Computed values

r2SCAN+rVV10 run on KTl2SbCl6 (space group R3) finished: 3p orbital population per K atom (occupied states) = 6.0, DOS-weighted average of E − E_VBM over occupied K 3p states = -12.10 eV, 6s orbital population per Tl atom (occupied states) = 2.0, DOS-weighted average of E − E_VBM over occupied Tl 6s states = -3.35 eV, 6p orbital population per Tl atom (occupied states) = 0.7, 5s orbital population per Sb atom (occupied states) = 1.9
r²SCAN run on Ga₃Zn₃Ir₂Rh (space group P-62m) finished: 4d orbital population per Rh atom (occupied states) = 8.5, occupied Rh 4d band center relative to the Fermi level = -2.92 eV, 5d orbital population per Ir atom (occupied states) = 8.3, occupied Ir 5d band center relative to the Fermi level = -2.73 eV, 3d orbital population per Zn atom (occupied states) = 9.9, occupied Zn 3d band center relative to the Fermi level = -7.46 eV
r²SCAN run on AuAg₁₄Pd (space group Amm2) finished: 4d orbital population per Pd atom (occupied states) = 9.6, occupied Pd 4d band center relative to the Fermi level = -2.15 eV, 4d orbital population per Ag atom (occupied states) = 9.9, occupied Ag 4d band center relative to the Fermi level = -4.68 eV, 5d orbital population per Au atom (occupied states) = 9.8, occupied Au 5d band center relative to the Fermi level = -4.27 eV
r2SCAN+rVV10 run on CmBr₂F (space group R3m) finished: 2p orbital population per F atom (occupied states) = 5.5, DOS-weighted average of E − E_VBM over occupied F 2p states = -4.93 eV
r²SCAN run on PdCuGa4 (space group I4/mcm) finished: 4p orbital population per Ga atom (occupied states) = 2.0, occupied Ga 4p band center relative to the Fermi level = -3.87 eV
r²SCAN run on Au₄Pd₃Sc (space group Immm) finished: 3d orbital population per Sc atom (occupied states) = 1.7, occupied Sc 3d band center relative to the Fermi level = -2.97 eV, 4d orbital population per Pd atom (occupied states) = 9.4, occupied Pd 4d band center relative to the Fermi level = -2.68 eV, 5d orbital population per Au atom (occupied states) = 9.7, occupied Au 5d band center relative to the Fermi level = -4.36 eV
r²SCAN run on Ga₅AgMg₄ (space group P4/mmm) finished: 4d orbital population per Ag atom (occupied states) = 9.7, occupied Ag 4d band center relative to the Fermi level = -5.33 eV, 4s orbital population per Ga atom (occupied states) = 1.4, occupied Ga 4s band center relative to the Fermi level = -6.07 eV, 4p orbital population per Ga atom (occupied states) = 2.7, occupied Ga 4p band center relative to the Fermi level = -3.25 eV
r²SCAN run on InRu₄Hf₅ (space group P4/mmm) finished: 5d orbital population per Hf atom (occupied states) = 2.9, occupied Hf 5d band center relative to the Fermi level = -2.82 eV, 4d orbital population per Ru atom (occupied states) = 7.3, occupied Ru 4d band center relative to the Fermi level = -2.86 eV, 5s orbital population per In atom (occupied states) = 1.1, occupied In 5s band center relative to the Fermi level = -6.18 eV
r²SCAN run on OsAmSr₂O₆ (space group P2₁/c) finished: 6d orbital population per Am atom (occupied states) = 1.4, occupied Am 6d band center relative to the Fermi level = -4.75 eV, 5f orbital population per Am atom (occupied states) = 6.2, occupied Am 5f band center relative to the Fermi level = -1.10 eV, 5d orbital population per Os atom (occupied states) = 5.3, occupied Os 5d band center relative to the Fermi level = -4.73 eV
r²SCAN run on SnAlPt₅ (space group P4/mmm) finished: 5d orbital population per Pt atom (occupied states) = 9.0, occupied Pt 5d band center relative to the Fermi level = -3.30 eV, 3p orbital population per Al atom (occupied states) = 2.1, occupied Al 3p band center relative to the Fermi level = -4.99 eV, 5s orbital population per Sn atom (occupied states) = 1.4, occupied Sn 5s band center relative to the Fermi level = -8.05 eV
r²SCAN run on Nb₆C₅ (space group P3₁12) finished: 4d orbital population per Nb atom (occupied states) = 4.0, 2p orbital population per C atom (occupied states) = 3.2, occupied C 2p band center relative to the Fermi level = -4.72 eV
r²SCAN run on Y₂TeO₆ (space group P2₁2₁2₁) finished: 4d orbital population per Y atom (occupied states) = 1.1, DOS-weighted average of E − E_VBM over occupied Y 4d states = -2.38 eV, 5s orbital population per Te atom (occupied states) = 0.7, DOS-weighted average of E − E_VBM over occupied Te 5s states = -8.63 eV, 5p orbital population per Te atom (occupied states) = 1.2, DOS-weighted average of E − E_VBM over occupied Te 5p states = -4.84 eV